Simulation summary

formula & symmetry & method & remark & result \\
\hline
PbB5O7F3 & Cmc21 & r2SCAN & - & phonon cut-off frequency ν_max 1499 cm⁻¹; highest zone-center longitudinal optical phonon frequency 1479 cm⁻¹; centroid of the phonon DOS 606 cm⁻¹; θD (from mean phonon frequency) 1162 K; maximum phonon gap width Δω_max 89 cm⁻¹; vibrational energy at 0 K 112.7 meV/atom \\
FeZnP2O7 & P-1 & r2SCAN+U & - & phonon cut-off frequency ν_max 1229 cm⁻¹; highest zone-center longitudinal optical phonon frequency 1229 cm⁻¹; centroid of the phonon DOS 482 cm⁻¹; θD (from mean phonon frequency) 924 K; maximum phonon gap width Δω_max 203 cm⁻¹; vibrational energy at 0 K 89.6 meV/atom \\
kesterite-type ZnCu2GeTe4 & - & r2SCAN+rVV10 & may be too low, without LO-TO splitting & phonon cut-off frequency ν_max 223 cm⁻¹ \\
PtLi2H6 & Fm-3m & r2SCAN & - & phonon cut-off frequency ν_max 2213 cm⁻¹; centroid of the phonon DOS 819 cm⁻¹; θD (from mean phonon frequency) 1571 K; maximum phonon gap width Δω_max 926 cm⁻¹; vibrational energy at 0 K 152.3 meV/atom; isochoric specific heat capacity (298 K) 0.533 J g⁻¹ K⁻¹ \\
antiperovskite CuCo3N & - & r2SCAN & - & phonon cut-off frequency ν_max 697 cm⁻¹; centroid of the phonon DOS 284 cm⁻¹; θD (from mean phonon frequency) 544 K; maximum phonon gap width Δω_max 254 cm⁻¹; vibrational energy at 0 K 52.8 meV/atom; isochoric specific heat capacity (298 K) 0.408 J g⁻¹ K⁻¹ \\
TiMn2S4 & Cm & r2SCAN & may be too low, without LO-TO splitting & phonon cut-off frequency ν_max 368 cm⁻¹ \\
double perovskite NbInBa2O6 & - & r2SCAN & - & phonon cut-off frequency ν_max 797 cm⁻¹; centroid of the phonon DOS 289 cm⁻¹; θD (from mean phonon frequency) 555 K; maximum phonon gap width Δω_max 116 cm⁻¹; vibrational energy at 0 K 53.8 meV/atom; isochoric specific heat capacity (298 K) 0.356 J g⁻¹ K⁻¹ \\